Calculated properties

Formula & Space group & Theory & Result \\
\hline
hexagonal Zr₆FeSn₂ & P6̄2m & r2SCAN & cell volume V (9 atoms) 194.2 Å³; volume per atom 21.58 Å³ \\
orthorhombic iron(III) selenide (Fe₂Se₃) & Cmcm & r2SCAN & conventional cell volume 510.8 Å³; number of atoms in the cell 20 \\
La3Te4 & I-43d & HSEsol & volume of the unit cell 871.4 Å³; number of formula units Z 4 \\
gray antimony (Sb) & - & MACE-MPA-0 (machine-learned potential) & unit cell volume (hexagonal axes, 6 atoms) 194.2 Å³ \\
RhGe & Pnma & PBEsol & unit cell volume (Z = 4) 119.3 Å³ \\
monoclinic cesium carbonate (Cs₂CO₃) & P2₁/c & r2SCAN & volume of the unit cell 508.1 Å³; number of atoms in the cell 24 \\
monoclinic Cs₃BAs₂ & C2/c & r2SCAN+rVV10 & conventional cell volume (24 atoms) 919.4 Å³ \\
rhombohedral MgInF₃ & R3̄ & r2SCAN+rVV10 & cell volume (hexagonal axes, 30 atoms) 483.3 Å³ \\
hexagonal SrCuP & P6₃/mmc & PET-MAD-S 1.6 (machine-learned potential) & volume of the conventional unit cell (Z = 2) 124.1 Å³ \\
nitronium nitrate (dinitrogen pentoxide) & P6₃/mmc & HSE06+D3 & cell volume V 168.1 Å³; number of atoms in the cell 14 \\
orthorhombic K₃F₂Br & Immm & r2SCAN & unit cell volume (Z = 2) 302.5 Å³ \\
monoclinic Al₄NP₂As & Pm & r2SCAN & conventional cell volume 143.6 Å³; number of formula units Z 1 \\
monoclinic Hf₂ZrO & C2 & r2SCAN & volume of the conventional unit cell (16 atoms) 276.9 Å³ \\
rhombohedral In₄AlAsSb₄ & R3m & PBEsol & cell volume (hexagonal axes) 965.7 Å³; number of formula units Z 3; volume per atom 32.19 Å³ \\
Ca2OSe & I-42d & PBEsol & conventional cell volume 338.9 Å³; number of atoms in the cell 16; volume per atom 21.18 Å³ \\
CrB-type LaGa & - & PBEsol & volume of the unit cell (8 atoms) 212.0 Å³; volume per atom 26.50 Å³ \\